Simulation summary

At the PBE level, U$_3$IrPt$_2$Sn$_3$ [P-6, No. 174] shows a ρ of 13.88 g cm⁻³, an E$_{hull}$ (compound itself excluded from the hull) of 23 meV/atom, a crystal binding energy relative to isolated atoms of 5.67 eV per atom and a density of states at the Fermi energy of 1.84 per eV per atom.